compound	space group	method	density of states at the Fermi level with spin-orbit coupling [per eV per atom]
tetragonal Hf₂InRh₃	P4/mmm	r²SCAN	0.54